Computed values

According to DFT-r2SCAN, Ca4IrO6 (space group R-3c) has a L* of 48, an a* of -4, a yellowness (b*) of 4 and a C* value in CIELAB color space of 6.

At the DFT-r2SCAN level, CaCo6Ga12 (space group R-3m) shows a volume per atom of 15 Å³/atom.

At the r2SCAN+SOC level, conduction-band electrons in Li3Ga(BO3)2 (space group #2) shows a thermopower at 300 K for a doping level of 1e+18 cm⁻³ of -435 μV/K, a thermopower at 300 K for a doping level of 1e+19 cm⁻³ of -242 μV/K, a thermopower at 300 K for a doping level of 1e+20 cm⁻³ of -85 μV/K and a thermopower at 300 K for a doping level of 1e+21 cm⁻³ of -19 μV/K.

At the G0W0 from r2SCAN level, SrGa3Ge (space group #107) shows a hot-electron lifetime at 2 eV (G0W0) of 12.1 fs, an electron IMFP at 2 eV (G0W0) of 9.4 nm, an electron IMFP at 5 eV (G0W0) of 1.7 nm, a G0W0 hole lifetime at 2 eV of 12.0 fs and a hole IMFP at 2 eV (G0W0) of 8.1 nm.

According to DFT-r2SCAN, scandium tellurate (space group #136) has a me* of 1.70 m_e.

At the HSE06+SOC level, conduction-band electrons in Ta2NiRuSn2 (space group #122) shows a thermopower at 300 K for a doping level of 1e+18 cm⁻³ of -482 μV/K, a thermopower at 300 K for a doping level of 1e+19 cm⁻³ of -288 μV/K, a thermopower at 300 K for a doping level of 1e+20 cm⁻³ of -120 μV/K and a thermopower at 300 K for a doping level of 1e+21 cm⁻³ of -35 μV/K.

At the DFT-r2SCAN level, FrRbK2OBr2 (space group #107) shows a computed energy band gap of 1.4 eV.

At the r2SCAN+SOC level, positive charge carriers (holes) in chalcopyrite MgSnP2 shows a thermopower at 300 K for a doping level of 1e+18 cm⁻³ of 515 μV/K, a thermopower at 300 K for a doping level of 1e+19 cm⁻³ of 327 μV/K, a thermopower at 300 K for a doping level of 1e+20 cm⁻³ of 174 μV/K and a thermopower at 300 K for a doping level of 1e+21 cm⁻³ of 67 μV/K.